Calculated properties

CuI, doped with 10^16 cm⁻³ Zn, grown at 350 °C with anion share 0.65
functional: VASP (PBEsol with hybrid band edges)
log10 of the p-type carrier density in 1/cm³: 19.00

10^18.6 cm⁻³ Na-doped SnS from growth at 360 °C and anion share 1
functional: HSE (33% exact exchange) defect energies in mass action
log10 of the p-type carrier density in 1/cm³: 18.70
log₁₀(compensating charge density/cm⁻³): 12.33
thermodynamic supersaturation: -0.167 eV